DFT results

Compound	Space group	Functional	Width of hyperbolic range [eV]	Mean interband ε2 from 800 to 2500 nm
LaMgCu	C2/m	r²SCAN	0.00	35
CaMg4Sn5	P4/mmm, tetragonal	r²SCAN	0.00	35